Zn3RuCdCa (#160) / HSE06 hybrid DFT (remark: doubtful: the cell and its end members may not have kept one structure) / energy of mixing from Ca2RuZn3 and Cd2RuZn3 in the R-3m structure -78.44 meV/atom